| Crystal | Symmetry | expt. | Method | Formation energy per atom [eV atom⁻¹] |
|---|---|---|---|---|
| Au3Sb2 | Ibam | - | r2SCAN | 0.02 |
| cubic Li2S | - | formation enthalpy = -445.6 kJ/mol | revPBE | -1.31 |